{"compound": "ordered Hg0.5Cd0.5Te", "space_group": "P2_13", "method": "r2SCAN", "crystal density [g/cm3]": 7.36, "ΔE vs. competing phases [meV/atom]": 74, "crystal binding energy relative to isolated atoms [eV per atom]": 1.83}